1. chalcopyrite InGaAs<sub>2</sub>, (110) surface plane, terminated by As over InGa, from the bulk band edges: DFT-HSE06 surface IP 5.25 eV
2. KLi<sub>3</sub>PbO<sub>4</sub> (P-1), (114) surface plane, terminated by KLi<sub>3</sub>PbO<sub>4</sub> over KLi<sub>3</sub>PbO<sub>4</sub>, from the bulk band edges: DFT-HSE06 surface IP 6.10 eV
3. KNH2 (P21/m), (111) surface, ending in H over N, from the bulk band edges: r²SCAN+rVV10 surface IP 3.26 eV
4. AgBSe<sub>2</sub>, ultrathin sheet: DFT-HSE06 IP 6.14 eV
5. Zn<sub>3</sub>BeO<sub>4</sub> (Pmn2<sub>1</sub>), (100) surface plane, terminated by ZnBeO<sub>2</sub> over O, from the bulk band edges: DFT-HSE06 surface IP 7.53 eV
6. KHBr<sub>2</sub> (P6<sub>3</sub>/mmc), (11-20) surface plane, slab thickness = 10.2 Å: r²SCAN+rVV10 surface IP 6.75 eV
7. barium calcium tungstate (Ba<sub>2</sub>CaWO<sub>6</sub>) (I4/m), (101) surface plane, terminated by a half layer of Ca over BaO, from the bulk band edges: DFT-r2SCAN surface IP 3.49 eV
8. BaGd2PdO5 (P4/mbm), (101) surface, ending in Gd over 2 O, from the bulk band edges: DFT-HSE06 surface IP 4.82 eV
9. Na2Nb4Mo2O17 (P321), (0001) surface: DFT-r2SCAN surface IP 8.57 eV
10. Cd2Ru2O7 (Fd-3m), (110) surface: DFT-r2SCAN surface IP 5.88 eV
11. AuAlSe<sub>2</sub> (P4<sub>2</sub>/m), (100) surface plane, terminated by a half layer of Au over Se, from the bulk band edges: r²SCAN+rVV10 surface IP 5.99 eV
12. AgCoF6 (P-1), (12-1) surface, ending in 0.5 F (out of AgCoF2) over 0.5 F (out of 2 F), 0.5 F (out of 2 F), half a plane of AgCoF2, 1.5 F (out of 2 F), 1.5 F (out of 2 F), AgCoF1.5 (out of AgCoF2) and 2 F, from the bulk band edges: r²SCAN+U+rVV10 surface IP 9.61 eV